compound, space group, functional, result
Ti7Ni3, No. 186, r2SCAN+rVV10, unit cell volume 300.8 Å³; number of atoms in the cell 20
Sc6Ni5Pt, No. 65, DFT (r2SCAN), unit cell volume 383.3 Å³; number of formula units Z 2; volume per atom 15.97 Å³